formula, symmetry, method, result
Nb2F, Fmmm, PBE, volume of the conventional unit cell (12 atoms) 195.8 Å³
C₂Hf₂N₃Nb₃, "C2/m, monoclinic", PET-OMat-S (machine-learned potential), unit cell volume 231.7 Å³; number of atoms in the cell 20
CNRuTi, "I-4m2, tetragonal", PBEsol, volume of the unit cell 153.1 Å³; number of atoms in the cell 16
O₃U, "P4/mbm, tetragonal", HSE06, unit-cell volume (Z = 2) 145.6 Å³
elpasolite Cs₂F₆NaYb, -, mBEEF, volume of the conventional unit cell 737.8 Å³; number of formula units Z 4
YPt3H3, P63/mmc, r2SCAN, unit cell volume (Z = 2) 170.8 Å³
UAsSe, P4/nmm, rVV10, conventional cell volume 140.8 Å³; number of formula units Z 2
Al₃C₄Hf₂, "P6₃/mmc, hexagonal", PBE, volume of the conventional unit cell 213.8 Å³; number of formula units Z 2; volume per atom 11.88 Å³
AlIr₃Zr₂, "R-3m, rhombohedral", r2SCAN, volume of the unit cell (hexagonal axes) 297.9 Å³; number of formula units Z 3
AlLi₂O₄V, "P2/m, monoclinic", PBE, volume of the unit cell (8 atoms) 69.73 Å³
Ca10O(PO4)6, P-6, r2SCAN, unit cell volume (Z = 1) 530.5 Å³; volume per atom 12.94 Å³
Al₄SSeTe₂, "P3m1, trigonal", PBE+D3(BJ), cell volume 211.7 Å³; number of formula units Z 1
CdNaRbSe₂, "I-4m2, tetragonal", r2SCAN, volume of the unit cell 293.8 Å³; number of formula units Z 2; volume per atom 29.38 Å³
F₈Mo₂O, "C2/m, monoclinic", r²SCAN+rVV10, cell volume 325.5 Å³; number of formula units Z 2
IrNiSb₂, "P-3m1, trigonal", optB86b-vdW, cell volume 74.32 Å³; number of atoms in the cell 4
ordered Cd₀.₇₅Zn₀.₂₅O, "Cmmm, orthorhombic", MACE-MPA-0 (machine-learned potential), volume of the unit cell 204.7 Å³; number of atoms in the cell 16; volume per atom 12.79 Å³